DFT results

At the LAK level, KNaSe6At2 (R3) (remark: doubtful: it includes the strain energy of another functional's geometry) shows an E$_f$ of -0.3 eV atom⁻¹.
According to r²SCAN, Sc3HfSn2C2 (P3m1) has an E$_f$ of -0.8 eV atom⁻¹.